Simulation summary

Crystal	Symmetry	Functional	Position of the reflectivity dip [nm]	Reflectivity at the bottom of the spectral dip [%]
Ca₃Ni₄Si₄	I4̄3m	r²SCAN	430	37
TiCoP	Pnma	r²SCAN	550	50
Ti₂WGa₂	P4/mbm	r²SCAN	620	47
Mg₃Ir	P6₃cm	r²SCAN	420	54
Y2CuGe	Amm2	r²SCAN	740	43
V₄Cr₃	R3̄m	r²SCAN	440	56
CaNi₂Ge	P6₃/mmc	r²SCAN	530	42
Zr₂SbP	P6₃/mmc	r²SCAN	470	43
Ba2Rh3IrGe4	P-4m2	r²SCAN	430	41
Ba₂Pt₄ZnAs₃	P4̄m2	r²SCAN	440	34
Nd₂Zn₅Pb	Cmcm	r²SCAN	600	49
V4Mo3Ru	P4/mmm	r²SCAN	440	57
Y2Rh3CuGa4	P-4m2	r²SCAN	520	48
Y2HfIr4Si3	P-4m2	r²SCAN	490	41
Sc₃OsAl₃Si₂	P6̄2m	r²SCAN	520	45
Sr₂Ag₃Sn₄Ge	P4̄m2	r²SCAN	600	51
BaCr2P2	I4/mmm	r²SCAN	740	28
ScNbRh6	P-6m2	r²SCAN	670	58
NaAu₂	Fd3̄m	r²SCAN	520	44
V₂ZnC MAX phase	-	r²SCAN	460	47
FeRh₂Zn	P4/mmm	r²SCAN	490	58
ScHfAu₂Ga₂	P6̄m2	r²SCAN	420	44
Ba3Ag2Ga4	C2/m	r²SCAN	480	29
PtTi₃Se₆	R3̄	r²SCAN	550	35